formula	symmetry	theory	bulk elastic modulus [GPa]
epsilon-trinickel nitride	-	r2SCAN	222
cubic Bi₄Cd₃MgCu₄	P4̄3m, No. 215	PET-OMAD-S (machine-learned potential)	64
CaLaRh2In4	Amm2	r2SCAN	78
YAu8Al2	C2/m	r2SCAN	121
monoclinic Zn₂CoY₂	C2/m, No. 12	r2SCAN	69
Ba2BiPdO6	C2/m	r2SCAN	97
tetragonal Be₂SiTe₄	I4̄, No. 82	r2SCAN+rVV10	47
monoclinic AlSr₂GeP	P2₁/m, No. 11	PBEsol	46